Computed values

When Y<sub>5</sub>Sb<sub>2</sub> [C2/c] is calculated with r2SCAN+rVV10, the magnitude of m<sub>s</sub>(Y) with SOC is 0.22 μ_B and the total spin magnetic moment with spin-orbit coupling is 2.55 μB per formula unit.

We ran r2SCAN+rVV10 on NaOsCl<sub>5</sub> [C2/c] and found that its magnitude of m<sub>s</sub>(Os) with SOC is 1.05 μ_B.

When K<sub>3</sub>CmSi<sub>2</sub>O<sub>7</sub> [P6<sub>3</sub>/mmc] is calculated with r2SCAN, the magnitude of the Cm spin magnetic moment with spin-orbit coupling is 6.22 μ_B and the total spin magnetic moment with spin-orbit coupling is 6.83 μB per formula unit.

When Gd<sub>2</sub>PtBr<sub>2</sub> [R-3m] is calculated with r2SCAN+rVV10, the magnitude of m<sub>s</sub>(Gd) with SOC is 7.13 μ_B and the total spin magnetic moment with spin-orbit coupling is 15.21 μB per formula unit.

We ran r2SCAN on NaLiUS<sub>3</sub> [P2<sub>1</sub>/m] and found that its magnitude of m<sub>s</sub>(U) with SOC is 1.71 μ_B.

When YCoIr [Imma] is calculated with r2SCAN, the magnitude of m<sub>s</sub>(Co) with SOC is 1.84 μ_B, the magnitude of m<sub>s</sub>(Ir) with SOC is 0.27 μ_B and the total spin magnetic moment with spin-orbit coupling is 1.75 μB per formula unit.

When NbMoSn<sub>4</sub> [I4/mcm] is calculated with r2SCAN, the magnitude of m<sub>s</sub>(Nb) with SOC is 0.69 μ_B and the magnitude of m<sub>s</sub>(Mo) with SOC is 0.16 μ_B.

When MoFe2Pt5 [Pbam] is calculated with r2SCAN, the magnitude of m<sub>s</sub>(Mo) with SOC is 0.73 μ_B and the magnitude of m<sub>s</sub>(Fe) with SOC is 3.36 μ_B.

We ran r2SCAN+rVV10 on YPuI<sub>6</sub> [C2] and found that its magnitude of m<sub>s</sub>(Pu) with SOC is 4.74 μ_B and its total spin magnetic moment with spin-orbit coupling is 4.86 μB per formula unit.

When CmFeAsO [P4/nmm] is calculated with r2SCAN, the magnitude of the Cm spin magnetic moment with spin-orbit coupling is 6.14 μ_B and the magnitude of m<sub>s</sub>(Fe) with SOC is 2.86 μ_B.

We ran r2SCAN+rVV10 on Ag<sub>2</sub>PuBr<sub>8</sub> [C2/m] and found that its magnitude of m<sub>s</sub>(Pu) with SOC is 3.86 μ_B.

When Ta<sub>5</sub>W<sub>4</sub>Cr [P4/mmm] is calculated with r2SCAN, the magnitude of m<sub>s</sub>(Cr) with SOC is 1.06 μ_B and the total spin magnetic moment with spin-orbit coupling is 0.76 μB per formula unit.

We ran r2SCAN+U on Cu<sub>2</sub>FeIrO<sub>4</sub> [P-3m1] and found that its magnitude of m<sub>s</sub>(Fe) with SOC is 4.00 μ_B.

We ran r2SCAN on Hf<sub>2</sub>Fe<sub>3</sub>Ir [P6<sub>3</sub>/mmc] and found that its magnitude of m<sub>s</sub>(Fe) with SOC is 2.43 μ_B.

When NaNpSnBr<sub>6</sub> [P-31c] is calculated with r2SCAN+U, the magnitude of m<sub>s</sub>(Np) with SOC is 3.64 μ_B and the total spin magnetic moment with spin-orbit coupling is 3.88 μB per formula unit.

When LiCdPuO<sub>5</sub> [C2/c] is calculated with r2SCAN+U, the magnitude of m<sub>s</sub>(Pu) with SOC is 1.00 μ_B.